Computed values

When tetragonal Nb5Mo4Pd (P4/mmm, no. 123) is calculated with r2SCAN, the shear modulus G is 63.8 GPa, the tensile modulus is 174 GPa, the Poisson ratio is 0.37, the density is 9.48 g cm⁻³, the B is 215 GPa and the universal anisotropy index (5G_V/GR + KV/KR − 6) is 0.67. We ran r2SCAN on Zr3PdPt2InAl2 (Amm2) and found that its shear modulus G is 68.2 GPa, its tensile modulus is 178 GPa, its Poisson ratio is 0.31, its density is 9.46 g cm⁻³, its B is 153 GPa and its universal anisotropy index (5G_V/GR + KV/KR − 6) is 0.75. We ran r2SCAN on rhombohedral Ba4ScRu3O12 (R-3m, no. 166) and found that its shear modulus G is 47.6 GPa, its tensile modulus is 127 GPa, its Poisson ratio is 0.33, its density is 6.50 g cm⁻³, its B is 124 GPa and its universal anisotropy index (5G_V/GR + KV/KR − 6) is 0.81. We ran r²SCAN+rVV10 on BaAg5S4 (P-1) and found that its shear modulus G is 10.8 GPa, its tensile modulus is 28.9 GPa, its Poisson ratio is 0.34, its density is 5.37 g cm⁻³, its B is 22.7 GPa and its universal anisotropy index (5G_V/GR + KV/KR − 6) is 4.3. We ran r²SCAN+rVV10 on monoclinic CaBi3S6 (P21/m, no. 11) and found that its shear modulus G is 16.0 GPa, its tensile modulus is 42.8 GPa, its Poisson ratio is 0.34, its density is 5.69 g cm⁻³, its B is 43.0 GPa and its universal anisotropy index (5G_V/GR + KV/KR − 6) is 1.5. We ran r²SCAN+rVV10 on chalcopyrite MgSnAs2 and found that its shear modulus G is 25 GPa and its tensile modulus is 64 GPa. When rhombohedral Ba4Zn2In (R-3m, no. 166) is calculated with r2SCAN, the shear modulus G is 10.0 GPa, the tensile modulus is 25.0 GPa, the Poisson ratio is 0.24, the density is 4.64 g cm⁻³, the B is 16.1 GPa and the universal anisotropy index (5G_V/GR + KV/KR − 6) is 0.15. When tetragonal TiMnGa2 (P4/mmm, no. 123) is calculated with r2SCAN, the shear modulus G is 73.2 GPa, the tensile modulus is 178 GPa, the Poisson ratio is 0.22, the density is 6.75 g cm⁻³, the B is 105 GPa and the universal anisotropy index (5G_V/GR + KV/KR − 6) is 0.32. We ran r2SCAN on cubic Ba4YCu3O9 (Pm-3n, no. 223) and found that its shear modulus G is 57.3 GPa, its tensile modulus is 148 GPa, its Poisson ratio is 0.29, its density is 6.15 g cm⁻³, its B is 117 GPa and its universal anisotropy index (5G_V/GR + KV/KR − 6) is 0.29. When orthorhombic ZrPd2Ag (Pmmn, no. 59) is calculated with r2SCAN, the shear modulus G is 53.4 GPa, the tensile modulus is 144 GPa, the Poisson ratio is 0.35, the density is 10.2 g cm⁻³, the B is 160 GPa and the universal anisotropy index (5G_V/GR + KV/KR − 6) is 0.49. When Ca2Mg3Zn (P63/mmc) is calculated with r2SCAN, the shear modulus G is 22.6 GPa, the tensile modulus is 55.7 GPa, the Poisson ratio is 0.23, the density is 2.35 g cm⁻³, the B is 34.8 GPa and the universal anisotropy index (5G_V/GR + KV/KR − 6) is 0.03. We ran r2SCAN on orthorhombic Sr2Mn2O4Se (Pnma, no. 62) and found that its shear modulus G is 32.8 GPa, its tensile modulus is 86.0 GPa, its Poisson ratio is 0.31, its density is 4.64 g cm⁻³, its B is 75.5 GPa and its universal anisotropy index (5G_V/GR + KV/KR − 6) is 0.61. When orthorhombic YPtGeSi (Cmcm, no. 63) is calculated with r2SCAN, the shear modulus G is 44.8 GPa, the tensile modulus is 120 GPa, the Poisson ratio is 0.34, the density is 8.50 g cm⁻³, the B is 121 GPa and the universal anisotropy index (5G_V/GR + KV/KR − 6) is 0.23.